Computed values

compound  symmetry  functional  result
AgBr6InSn2  R3, no. 146  r2SCAN+rVV10  unit cell volume (hexagonal axes) 992.7 Å³; number of formula units Z 3
Sr2PuVO6  P21/c  r2SCAN+U  volume of the unit cell 272.2 Å³; number of atoms in the cell 20; volume per atom 13.61 Å³